Crystal  Space group  Method  Remark  Result  experiment
melt-quenched amorphous cobalt-zirconium-silicon-boron (58 at.% Co, 8 at.% Zr, 18 at.% Si and 16 at.% B)  -  r2SCAN  a learned potential made the glass  ρ 7.38 g/cm3  -
V2CrSi  Ama2  r2SCAN  -  mass density 6.19 g/cm3; E_coh 4.81 eV per atom; density of states at the Fermi level 0.455 per eV per atom  -
LaMgNiN3  Cm, No. 8  r2SCAN  -  mass density 5.02 g/cm3; decomposition energy ΔE_d (compound minus competing phases) 235 meV per atom; E_coh 4.66 eV per atom; density of states at the Fermi level 0.18 per eV per atom  -
glassy Sn15.7Ga9.8Si7Hf2.4O65  -  r2SCAN+rVV10  a learned potential made the glass  ρ 5.589 g/cm3; Young's modulus E 107.197 GPa; mean coordination of the cations 5.202; mean bond length ⟨d⟩ 1.962 Å; energy of formation from the elements -2.164 eV per atom  -
V2CuGa  Ama2, No. 40  r2SCAN  -  mass density 7.362 g/cm3; mean nearest-neighbour (NN) spacing 2.390 Å; length of lattice vector a 4.474 Å; unit-cell parameter b 6.832 Å; c 6.941 Å; mean distance between the copper site and the 14 closest atoms 2.756 Å  -
glassy Si20.2Al9.4Y4.1Mg3.7O58.8N3.8  -  a learned potential  -  ρ 2.844 g/cm3; number density of atoms 75.400 atoms/nm³; average cation CN 4.421  -
SrIn2AsP  P21/m  r2SCAN+rVV10  -  mass density 5.27 g/cm3; decomposition energy ΔE_d (compound minus competing phases) 41 meV per atom; E_coh 3.52 eV per atom  -
chalcopyrite copper aluminium disulphide  -  r2SCAN  -  mass density 3.50 g/cm3; decomposition energy ΔE_d (compound minus competing phases) -62 meV per atom; E_coh 4.32 eV per atom  density 3.47 g/cm³ (chalcopyrite)
Cs2PtTe2  Immm  r2SCAN+rVV10  -  mass density 6.35 g/cm3; decomposition energy ΔE_d (compound minus competing phases) -49 meV per atom; E_coh 3.52 eV per atom  -
Ba2PbO3  P21/c, No. 14  r2SCAN  -  mass density 6.97 g/cm3; decomposition energy ΔE_d (compound minus competing phases) 4 meV per atom; E_coh 4.86 eV per atom  -
cubic CaNbO3  -  r2SCAN  -  mass density 4.71 g/cm3; decomposition energy ΔE_d (compound minus competing phases) 152 meV per atom; E_coh 6.38 eV per atom; density of states at the Fermi level 0.24 per eV per atom  -
glassy Si19.9Ge10.1Ca4.9O65  -  r2SCAN+rVV10  a learned potential made the glass  ρ 2.933 g/cm3; Young's modulus E 59.527 GPa; mean coordination of the cations 4.336; mean bond length ⟨d⟩ 1.816 Å; energy of formation from the elements -2.633 eV per atom  -
Nb4GaC3  P63/mmc, No. 194  r2SCAN+rVV10  -  mass density 7.74 g/cm3; decomposition energy ΔE_d (compound minus competing phases) -15 meV per atom; E_coh 7.34 eV per atom; density of states at the Fermi level 0.28 per eV per atom  -
Na2U2O7  C2/m  r2SCAN+rVV10  -  mass density 6.69 g/cm3; decomposition energy ΔE_d (compound minus competing phases) -38 meV per atom; E_coh 6.15 eV per atom  Na2U2O7 (clarkeite, R-3m): density 6.39 g/cm³
Ce2NOCl  P3m1, No. 156  PBEsol  -  mass density 6.163 g/cm3; mean nearest-neighbour (NN) spacing 2.441 Å; length of lattice vector a 3.923 Å; c 6.987 Å; mean distance between the cerium site and the 4 closest atoms 2.312 Å  -
NbW5  Cmmm, No. 65  r2SCAN  -  mass density 17.31 g/cm3; decomposition energy ΔE_d (compound minus competing phases) 9 meV per atom; E_coh 7.75 eV per atom; density of states at the Fermi level 0.35 per eV per atom  -
beta-tellurium(IV) oxide  -  r2SCAN  -  mass density 5.55 g/cm3; decomposition energy ΔE_d (compound minus competing phases) -63 meV per atom; E_coh 3.71 eV per atom  density 5.9 g/cm³ (tellurite, specific gravity of mineral); TeO2 (P41212): cohesive energy 241.8 kcal/mol
Ni2Ti3O8  C2/m, No. 12  r2SCAN  -  mass density 4.697 g/cm3; mean nearest-neighbour (NN) spacing 1.935 Å; length of lattice vector a 9.338 Å; unit-cell parameter b 5.893 Å; c 5.011 Å; conventional-cell β 94.23 °  -
FeSn4  P4/mmm  r2SCAN  -  mass density 7.29 g/cm3; decomposition energy ΔE_d (compound minus competing phases) 136 meV per atom; E_coh 3.41 eV per atom; density of states at the Fermi level 0.35 per eV per atom  -
AsO2F  Cc, No. 9  r2SCAN+rVV10  -  mass density 5.00 g/cm3; decomposition energy ΔE_d (compound minus competing phases) 169 meV per atom; E_coh 3.83 eV per atom  -
Fe2Pt3Cu2  Cmmm, No. 65  r2SCAN  -  mass density 14.5 g/cm3  -
SrLa2Ga6  P6/mmm  r2SCAN  -  mass density 5.93 g/cm3; decomposition energy ΔE_d (compound minus competing phases) 10 meV per atom; E_coh 3.70 eV per atom; density of states at the Fermi level 0.47 per eV per atom  -
glassy Si24.3Al8.2Ca3.2O64.2  -  r2SCAN+rVV10  a learned potential made the glass  ρ 2.515 g/cm3; Young's modulus E 76.904 GPa; mean coordination of the cations 4.232; mean bond length ⟨d⟩ 1.764 Å; energy of formation from the elements -3.048 eV per atom  -
LiCa2YZr2Ti2O12  P42, No. 77  r2SCAN  -  mass density 4.55 g/cm3; E_coh 6.68 eV per atom  -